Simulation summary

- hexagonal Pd₅Pt (P6̄2m, #189): r2SCAN+SOC cell volume V (6 atoms) 90.27 Å³, volume per atom 15.05 Å³
- rhombohedral strontium titanium trioxide (R3m, #160): rigid-ion Morse (force field) (remark: doubtful) cell volume V (hexagonal axes) 181.1 Å³, number of atoms in the cell 15
- Mg2Si (Pnma): DFT-PBEsol cell volume V (12 atoms) 232.9 Å³, volume per atom 19.40 Å³
- monoclinic MgCu₂Ga₂S₅ (Cm, #8): DFT-HSE06 cell volume V (20 atoms) 393.6 Å³
- CsLiBeH4 (P21/m): DFT-r2SCAN cell volume V (Z = 2) 214.8 Å³, volume per atom 15.34 Å³
- cubic TaSn (F4̄3m, #216): LAK cell volume V 266.9 Å³, number of atoms in the cell 8
- orthorhombic LiO₂Cl (Cmcm, #63): r2SCAN+rVV10 cell volume V (16 atoms) 213.5 Å³, volume per atom 13.35 Å³
- hexagonal Sn₄C₃Ge (P6₃mc, #186): rev-vdW-DF2 cell volume V (16 atoms) 304.4 Å³